tetragonal Al5P2Sb3 in I-4m2 was studied in r²SCAN, where its E_f equals -0.39 eV atom⁻¹.

Within r2SCAN+SOC, monoclinic intermetallic Sr2MgAlIn2 in Cm (remark: doubtful: it includes the strain energy of another functional's geometry) is found to have an E_f of -0.43 eV atom⁻¹.

Within HSE, monoclinic La6Sb2Bi3As in C2 is found to have an E_f of -1.45 eV atom⁻¹.

Within r²SCAN, tetragonal calcium iron oxide (CaFe3O4) in I-42m is found to have an E_f of -1.74 eV atom⁻¹.

Within r²SCAN, tetragonal intermetallic Ti4TaAl3 in P4/mmm is found to have an E_f of -0.34 eV atom⁻¹.

ScZr2Pd2 in P4/mbm was studied in r²SCAN, where its E_f equals -0.57 eV atom⁻¹.

When GaPO4 (trigonal, P3121) is measured, the formation enthalpy is -1413 kJ/mol. orthorhombic GaPO4 in C222_1 was studied in r²SCAN, where its E_f equals -2.31 eV atom⁻¹.

hexagonal manganese zinc carbide (Mn3ZnC2) in P6_3/mmc was studied in r²SCAN, where its E_f equals -0.02 eV atom⁻¹.

Within r2SCAN+U, triclinic Ni3Fe4(PO4)6 in P-1 is found to have an E_f of -2.13 eV atom⁻¹.

Within r2SCAN+rVV10, cubic actinium antimonide (AcSb) in Fm-3m is found to have an E_f of -1.50 eV atom⁻¹.

Within DFT-LDA, trigonal barium tin telluride (BaSn2Te3) in P-3m1 (P3m1 ordering, 17% unlike pairs) (remark: doubtful: it includes the strain energy of another functional's geometry) is found to have an E_f of -0.78 eV atom⁻¹.

Within GGA-PBEsol, rhombohedral Rb3CrO3F3 in R3 is found to have an E_f of -2.29 eV atom⁻¹.

orthorhombic iridium fluoride (IrF4) in Fdd2 was studied in SevenNet-l3i5 (machine-learned potential), where its E_f equals -1.40 eV atom⁻¹.

triclinic C18H15ClF3NO in P1 was studied in rVV10 (remark: doubtful: the cell isn't fully relaxed), where its E_f equals -0.33 eV atom⁻¹.

Within GGA-PBEsol, cubic intermetallic Co3PtAl4 in Im-3m is found to have an E_f of -0.67 eV atom⁻¹.

monoclinic intermetallic CoNi2 in C2/m was studied in PET-OMat-S (machine-learned potential), where its E_f equals 0.00 eV atom⁻¹.